First-principles data

[DFT-r2SCAN] hexagonal Ti3FeAl3Si2 (#189): mean-field transition temperature TMF = 212 K, maximum magnon velocity = 44 km/s
[DFT-r2SCAN] cubic Rb3AlH6 (#225): VB1–VB2 splitting = 0.00 eV
[DFT-r2SCAN] orthorhombic SmPd2Ga (#62) (remark: 4f levels left out): theoretical bandgap energy = 0.0 eV
[r2SCAN shifted to the HSE06 gap] tetragonal ScGeNbO6 (#102): direct absorption onset at α = 1 μm⁻¹ = 4.44 eV, theoretical absorption onset relative to the band gap = 0.79 eV, direct absorption onset at α = 10 μm⁻¹ = 5.10 eV, direct-transition absorption coefficient α(589 nm) = 0.00 per μm, photovoltaic efficiency limit of a 0.5 μm film from direct optical transitions = 0.0 %
[DFT-r2SCAN] monoclinic NiPt2Cu2 (#12): electric field gradient (EFG) Vzz at nickel nuclei = -2.24 ×10²¹ V/m², EFG asymmetry parameter η at the Ni site = 0.86, Ni quadrupolar coupling constant CQ (absolute value) = 8.78 MHz, maximum nickel nuclear quadrupole resonance (NQR) frequency = 4.90 MHz, electric field gradient (EFG) Vzz at copper nuclei = 1.14 ×10²¹ V/m², EFG asymmetry parameter η at the Cu site = 0.03
[r2SCAN+rVV10] PtTeS/CdPSe3 heterobilayer: interlayer adhesion energy = 14.20 meV Å⁻², van der Waals gap = 3.341 angstrom, interfacial dipole = 0.257 eV
[r2SCAN+rVV10] amorphous Ge25Sb38Te37 (remark: a learned potential made the glass; this method failed its lab check; its conductivities tend to be low): Allen-Feldman thermal conductivity at room temperature = 0.158 W/mK, thermal diffusivity at room temperature = 0.125 mm²/s
[r2SCAN+U] monoclinic La3Co2O9 (#9): hole effective mass at 12 degrees from the crystallographic c direction = 14 mₑ, hole effective mass at 12° from the normal to the bc plane = 29 mₑ, hole effective mass along [010] = 38 mₑ
[DFT-PBEsol] monoclinic Ca4LuB3O10 (#8), B-site Ge (site 2 of 2), 1 in 6: substitution energy = 4.8 eV
[DFT-HSE06] monoclinic Sr2Pd3O8 (#12): ε_inf = 5.48, refractive index (RI) = 2.34, optical anisotropy Δn = 0.620, reflectance in the transparent region below the gap = 0.161, electronic polarizability = 25.6 Å³ per formula unit
[DFT-r2SCAN] hexagonal scandium trifluoride (#191): theoretical bandgap energy = 7.0 eV
[r2SCAN+rVV10 shifted to the HSE06 gap] CsTlSnCl4 (I4mm): n⊥c (λ = 589 nm) = 2.46, nc(589 nm) = 2.05